Computed values

[r2SCAN+rVV10 and r2SCAN] Ba2Se3S [P1, #1] (remark: signs depend on the cell's orientation): piezoelectric coefficient d31 = -1.7 pC/N, piezoelectric coefficient d32 = 1.7 pC/N, piezoelectric coefficient d33 = 0.3 pC/N, piezoelectric coefficient d34 = 1.8 pC/N, piezoelectric coefficient d35 = -0.3 pC/N, piezoelectric coefficient d36 = 0.5 pC/N
[PBEsol] ZrNbO4 [R-3m], +2% uniaxial strain along [0001]: average volume per atom = 11 Å³ per atom
[PBE0] monoclinic ZrO2, Zr vacancy next to a H interstitial (V_Zr–H_i) (remark: the host may rearrange around v_Zr–H_i(0); the host may rearrange around v_Zr(-1); v_Zr can rearrange into a lower defect): binding energy for V_Zr (q = -1) + H_i (q = +1) ⇌ (V_Zr–H_i) (q = 0) (isolated defects minus complex) = 1.56 eV
[r2SCAN] Y2WCoSi2C [Cm]: free-carrier plasma energy without interband screening = 2.42 eV, lowest of the three principal unscreened plasma energies = 2.21 eV, energy of the lowest-lying plasmon = 17.27 eV, percentage of solar radiation absorbed by an opaque slab = 50 %, visible light transmittance of a 10 nm film = 26 %, hyperbolic bandwidth = 0.00 eV
[r2SCAN+SOC] C13H15ClO [P-1]: band gap Eg including spin-orbit coupling (r2SCAN) = 2.69 eV
[HSE06] K3Ag2O4 [Cmcm, #63]: computed electronic band gap = 2.0 eV
[r2SCAN] Y2IrGa3 [P6_3/mmc, #194]: shear modulus μ = 57 GPa, elastic modulus = 143 GPa
[r2SCAN] MgZrNi4 [F-43m]: EFG Vzz (Mg) = 0.00 ×10²¹ V/m², EFG Vzz (Zr) = 0.00 ×10²¹ V/m², EFG Vzz (Ni) = -3.81 ×10²¹ V/m², Ni quadrupolar asymmetry parameter ηQ = 0.00, magnitude of CQ(Ni) = 14.9 MHz, max. NQR freq. (Ni) = 7.46 MHz